{"formula": "ordered CdSn0.5Ge0.5P2", "sg": "I-4", "xc": "DFT (r2SCAN)", "remark": "signs depend on the cell's orientation", "electronic EO coefficient r63^el [pm/V]": -4.51, "electronic EO coefficient r41^el [pm/V]": -4.41, "electronic EO coefficient r51^el [pm/V]": 0.56, "electronic EO coefficient r13^el [pm/V]": 0.57}
{"formula": "gamma-gallium selenide", "sg": "R3m", "xc": "r2SCAN and r2SCAN+rVV10", "remark": "signs depend on the cell's orientation", "electronic EO coefficient r22^el [pm/V]": -2.21, "electronic EO coefficient r33^el [pm/V]": 0.19, "electronic EO coefficient r51^el [pm/V]": 0.13, "electronic EO coefficient r13^el [pm/V]": 0.10}
{"formula": "SrAu2GeS4", "sg": "I222", "xc": "r2SCAN and r2SCAN+rVV10", "remark": "signs depend on the cell's orientation", "electronic EO coefficient r41^el [pm/V]": 1.31, "electronic EO coefficient r52^el [pm/V]": 1.03, "electronic EO coefficient r63^el [pm/V]": 1.14}
{"formula": "zinc-blende ZnTe", "xc": "r2SCAN and r2SCAN+rVV10", "remark": "signs depend on the cell's orientation", "electronic EO coefficient r41^el [pm/V]": -3.48}
{"formula": "sodium calcium iridium hydride (NaCaIrH6)", "sg": "F-43m", "xc": "DFT (r2SCAN)", "remark": "signs depend on the cell's orientation", "electronic EO coefficient r41^el [pm/V]": 1.36}
{"formula": "CdAlAsSe", "sg": "R3m", "xc": "r2SCAN and r2SCAN+rVV10", "remark": "signs depend on the cell's orientation", "electronic EO coefficient r33^el [pm/V]": -2.77, "electronic EO coefficient r22^el [pm/V]": 1.76, "electronic EO coefficient r51^el [pm/V]": 1.33, "electronic EO coefficient r13^el [pm/V]": 1.41}
{"formula": "clinohedrite (CaZnSiO4·H2O)", "xc": "DFT (r2SCAN)", "remark": "signs depend on the cell's orientation", "electronic EO coefficient r23^el [pm/V]": 0.38, "electronic EO coefficient r51^el [pm/V]": -0.25, "electronic EO coefficient r11^el [pm/V]": -0.03, "electronic EO coefficient r13^el [pm/V]": -0.25, "electronic EO coefficient r42^el [pm/V]": 0.38, "electronic EO coefficient r62^el [pm/V]": -0.08}
{"formula": "AsOF", "sg": "P21", "xc": "r2SCAN and r2SCAN+rVV10", "remark": "signs depend on the cell's orientation", "electronic EO coefficient r52^el [pm/V]": -0.09, "electronic EO coefficient r63^el [pm/V]": -0.08, "electronic EO coefficient r12^el [pm/V]": -0.10, "electronic EO coefficient r43^el [pm/V]": 0.15, "electronic EO coefficient r41^el [pm/V]": -0.08, "electronic EO coefficient r22^el [pm/V]": 0.07}